At the r²SCAN+rVV10 level, Li6HgBi (R-3m) shows a mass density of 5.26 g/cm^3, an energy relative to the most stable decomposition products of 24 meV per atom, a cohesive energy of the solid of 2.05 eV atom⁻¹ and a density of states at the Fermi level of 0.27 per eV per atom.

At the r²SCAN level, Ba3TeO4Cl2 (Amm2) shows a mass density of 4.84 g/cm^3, an energy relative to the most stable decomposition products of 35 meV per atom and a cohesive energy of the solid of 4.76 eV atom⁻¹.

At the r²SCAN level, LuMn6GaGe5 (P-6m2) shows a mass density of 8.24 g/cm^3, an energy relative to the most stable decomposition products of 17 meV per atom, a cohesive energy of the solid of 3.82 eV atom⁻¹ and a density of states at the Fermi level of 0.38 per eV per atom.

According to r²SCAN, CsAuGa (Cmce) has a mass density of 5.88 g/cm^3, an energy relative to the most stable decomposition products of 157 meV per atom, a cohesive energy of the solid of 2.51 eV atom⁻¹ and a density of states at the Fermi level of 0.20 per eV per atom.

At the r²SCAN level, CaMoO3 (Pnma) shows a mass density of 5.16 g/cm^3, an energy relative to the most stable decomposition products of 34 meV per atom, a cohesive energy of the solid of 5.86 eV atom⁻¹ and a density of states at the Fermi level of 0.26 per eV per atom. In the lab, CaMoO3 (Pnma) shows a density of 5.171 g/cm³ (perovskite type, X-ray cell volume).

According to r²SCAN+rVV10, NaLiGa2S4 (I-4) has a mass density of 2.90 g/cm^3 and a cohesive energy of the solid of 3.78 eV atom⁻¹.

At the r²SCAN+D4 level, AgNbSe2 (P63mc) shows a mass density of 7.27 g/cm^3 and an energy relative to the most stable decomposition products of 68 meV per atom.

According to r²SCAN, RuAsSe (P213) has a mass density of 7.86 g/cm^3, a cohesive energy of the solid of 4.17 eV atom⁻¹ and a density of states at the Fermi level of 0.82 per eV per atom. Experiment gives RuAsSe (arsenopyrite type, P21/c) a density of 8.11 g/cm³ (298 K, X-ray density).

At the r²SCAN level, LaNiP (I41md) shows a mass density of 6.63 g/cm^3, a cohesive energy of the solid of 5.26 eV atom⁻¹ and a density of states at the Fermi level of 0.48 per eV per atom.

At the r²SCAN level, Cs2CuO2 (Immm) shows a mass density of 6.07 g/cm^3 and a cohesive energy of the solid of 3.14 eV atom⁻¹.

According to GGA-PBE, CaF2-type PtGa2 has a mass density of 10.24 g/cm^3, a cohesive energy of the solid of 4.17 eV atom⁻¹ and a density of states at the Fermi level of 0.42 per eV per atom.

At the r²SCAN+rVV10 level, FeSBr (Pca21) shows a mass density of 3.68 g/cm^3, an energy relative to the most stable decomposition products of 102 meV per atom and a cohesive energy of the solid of 3.69 eV atom⁻¹.

According to GGA-PBE, antifluorite Be2B has a mass density of 2.01 g/cm^3, an energy relative to the most stable decomposition products of 56 meV per atom, a cohesive energy of the solid of 4.53 eV atom⁻¹ and a density of states at the Fermi level of 0.25 per eV per atom. In the lab, Be2B (Fm-3m) shows a density of 1.91 g/cm³ (X-ray).

According to r²SCAN, LuIrGe (Pnma) has a mass density of 13.70 g/cm^3, an energy relative to the most stable decomposition products of -45 meV per atom, a cohesive energy of the solid of 6.13 eV atom⁻¹ and a density of states at the Fermi level of 0.28 per eV per atom.

At the GGA-PBE level, Ta5Pd4Si4 (I4/m) shows a mass density of 11.85 g/cm^3, an energy relative to the most stable decomposition products of 31 meV per atom, a cohesive energy of the solid of 6.26 eV atom⁻¹ and a density of states at the Fermi level of 0.65 per eV per atom.

At the r²SCAN+rVV10 level, orthorhombic perovskite NaNiF3 shows a mass density of 4.17 g/cm^3, an energy relative to the most stable decomposition products of -25 meV per atom and a cohesive energy of the solid of 4.34 eV atom⁻¹.